compound; space group; functional; result
Sn₂Hf₁₁N₁₀; P6̄m2; DFT (r2SCAN); "unit cell volume (23 atoms) 300.6 Å³; volume per atom 13.07 Å³"
AlRhLi₂; F4̄3m; DFT (r2SCAN); unit cell volume (Z = 4) 211.5 Å³
KTlAgTaSe4; I222; PET-OMAD-S+D3(BJ) (machine-learned potential); "unit cell volume (16 atoms) 389.2 Å³; volume per atom 24.32 Å³"
AlB₃N₄; Imm2; r2SCAN+D3(BJ)-ATM; "unit cell volume 166.9 Å³; number of atoms in the cell 16"
Sn₃PbTe₃Se; Amm2; SG4; unit cell volume (Z = 2) 480.5 Å³
Cu₃Cr; Pm3̄m; hybrid DFT (HSE06); unit cell volume (4 atoms) 52.94 Å³
K2Zr6O6N3; P-31m; DFT (r2SCAN); "unit cell volume 242.8 Å³; number of atoms in the cell 17"
C₁₂H₁₄N₂O₂Te₄; P2₁/c; r2SCAN+D3(BJ); "unit cell volume 871.4 Å³; number of atoms in the cell 68"
AlSn2Se5F; Pmm2; r2SCAN+rVV10; "unit cell volume 1128 Å³; number of formula units Z 5; volume per atom 25.06 Å³"
Sb₂InSn; P4/mmm; optB88-vdW; unit cell volume (4 atoms) 121.8 Å³
NiMg₂N₂; Fmmm; r2SCAN+rVV10; unit cell volume (20 atoms) 225.0 Å³
AlBiO₄; I4₁md; DFT (r2SCAN); "unit cell volume (Z = 4) 269.8 Å³; volume per atom 11.24 Å³"
Sn₃MgO₄; I4mm; optB88-vdW; "unit cell volume 292.2 Å³; number of atoms in the cell 16"
Cd₂Pb₂S₃Te; P4mm; DFT (r2SCAN); "unit cell volume 212.7 Å³; number of formula units Z 1"
MgSn2HgSe4; Cmmm; DFT (PBEsol); "unit cell volume 384.3 Å³; number of atoms in the cell 16"
Tb2MgZrO6; P21/c; r2SCANh; unit cell volume (Z = 2) 243.8 Å³
SnHgCu₂Te₂Se₂; Fmm2; MACE-MPA-0 (machine-learned potential); "unit cell volume 910.1 Å³; number of atoms in the cell 32"
AuIr₂La₂; Immm; DFT (PBEsol); "unit cell volume 218.5 Å³; number of formula units Z 2"
PdPt2Sb2; R-3m; DFT (PBEsol); unit cell volume (hexagonal axes, Z = 3) 292.6 Å³
Ru₄WLaGe₃; I4mm; DFT (r2SCAN); unit cell volume (Z = 4) 603.0 Å³
AlB3As4; Imm2; PBE+D3(BJ); "unit cell volume 303.9 Å³; number of formula units Z 2"
AlSc₃O₃N₂; P3m1; DFT (r2SCAN); unit cell volume (9 atoms) 97.38 Å³
ordered CaPd₂Si₀.₅Ge₀.₅Sb; Amm2; hybrid DFT (HSE06); "unit cell volume 406.8 Å³; number of atoms in the cell 20; volume per atom 20.34 Å³"
WSeTe; R3m; PBE+D3(BJ); "unit cell volume (hexagonal axes) 197.5 Å³; number of atoms in the cell 9"